{"formula": "tetragonal silicon disulfide", "sg": "I-42d, #122", "case": "Li incorporated on the Si sublattice (Li(Si)), 1 out of 8", "xc": "DFT-PBEsol", "total spin moment per cell [μ_B]": 1, "largest local spin magnetic moment μ_spin [μ_B]": 0.252}
{"formula": "HfTaTi4", "sg": "C2/m, #12", "xc": "DFT-r2SCAN", "density of states within about 0.4 eV of the Fermi energy [states/eV per atom]": 1.087, "maximum zone-centre phonon frequency ω_max of the modelled cell [cm⁻¹]": 278.1}
{"formula": "Ti5BSn3", "sg": "P63/mcm", "xc": "DFT-PBEsol", "computed band gap Eg [eV]": 0.0}
{"formula": "Y3PdO6", "sg": "R-3, #148", "xc": "DFT-r2SCAN", "bulk modulus K [GPa]": 148}